Formula & Symmetry & Functional & Result \\
\hline
tetragonal CuAgAu & I4mm, #107 & AM05 & unit-cell volume (Z = 2) 90.77 Å³ \\
tetragonal GdLaSb & I4/mmm, #139 & r2SCAN meta-GGA & unit-cell volume 382.3 Å³; number of atoms in the cell 12 \\
G-phase Co$_{16}$Hf$_{6}$Si$_{7}$ & - & r2SCAN meta-GGA & unit-cell volume 1440 Å³; number of atoms in the cell 116; volume per atom 12.41 Å³ \\
cubic Pt$_{4}$SmBa & F-43m, #216 & r2SCAN meta-GGA & unit-cell volume (24 atoms) 481.9 Å³; volume per atom 20.08 Å³ \\
Ba24N7HF24 & Cm & r2SCANh & unit-cell volume (112 atoms) 2564 Å³ \\
trigonal WTa$_{2}$C & P-3m1, #164 & DFT (PBE) & unit-cell volume (Z = 1) 58.64 Å³ \\
In2NP & R3m & PET-OMAD-S (machine-learned potential) & unit-cell volume (hexagonal axes) 242.0 Å³; number of atoms in the cell 12; volume per atom 20.17 Å³ \\
orthorhombic Ti$_{3}$WC$_{4}$ & Amm2, #38 & TM & unit-cell volume (Z = 2) 207.7 Å³ \\